Computed values

Experiment gives TeO2 (Pbca) a bulk modulus of 51.3 GPa (orthorhombic). r2SCAN+rVV10 predicts that beta-tellurium(IV) oxide has a bulk elastic modulus of 38 GPa.
DFT (r2SCAN) gives skutterudite SrOs4Sb12 a bulk elastic modulus of 107 GPa.
hybrid DFT (HSE06) predicts that BaTiH4 (R-3m) has a bulk elastic modulus of 61 GPa.
DFT (r2SCAN) gives Ir2VSi (P4/mmm, #123) a bulk elastic modulus of 256 GPa.
DFT (r2SCAN) predicts that Zn2GaPN4 (Pmn2_1, #31) has a bulk elastic modulus of 198 GPa.
PET-OMAD-S (machine-learned potential) gives Ba2SrIn2As4 (C2/m, #12) a bulk elastic modulus of 38 GPa.
DFT (r2SCAN) gives Fe47ZnGe16 (I4/mmm) a bulk elastic modulus of 162 GPa.
DFT (r2SCAN) predicts that Fe9Si (I41/a) has a bulk elastic modulus of 180 GPa.
DFT (r2SCAN) gives BaCu2Ge (P6_3/mmc, #194) a bulk elastic modulus of 59 GPa.
DFT (r2SCAN) gives RbRh5S8 (C2/m, #12) a bulk elastic modulus of 77 GPa.
DFT (r2SCAN) gives Sc6Sb2As3Te (C2/m, #12) a bulk elastic modulus of 80 GPa.
BEEF-vdW predicts that Pb2CdSnTe4 (P2/m) has a bulk elastic modulus of 37 GPa.
DFT (r2SCAN) predicts that Rb3MnCl5 (I4/mcm, #140) has a bulk elastic modulus of 15 GPa.
rVV10 gives Hf2VS2Se4 (P-3m1, #164) a bulk elastic modulus of 39 GPa.
DFT (r2SCAN) predicts that CuHg12Cd11O24 (C2/m, #12) has a bulk elastic modulus of 60 GPa.
r2SCAN+rVV10 gives Sr6N2Te3 (R-3c, #167) a bulk elastic modulus of 43 GPa.
DFT (r2SCAN) gives KBiO2 (C2/c) a bulk elastic modulus of 33 GPa.
DFT (r2SCAN) gives CmCo3B2 (P6/mmm, #191) a bulk elastic modulus of 204 GPa.
r2SCAN+rVV10 predicts that HgCdSe2 (Cm, #8) has a bulk elastic modulus of 54 GPa.
DFT (PBEsol) predicts that YSc3O6 (Ia-3, #206) has a bulk elastic modulus of 173 GPa.
DFT (r2SCAN) predicts that TaWC2 (R-3m, #166) has a bulk elastic modulus of 362 GPa.
DFT (r2SCAN) gives NaFeNbSe3 (P2_1/m, #11) a bulk elastic modulus of 43 GPa.
DFT (r2SCAN) gives CuInW2O8 (C2/c) a bulk elastic modulus of 137 GPa.
r2SCAN+rVV10 gives Lu2MnSe4 (Fd-3m) a bulk elastic modulus of 63 GPa.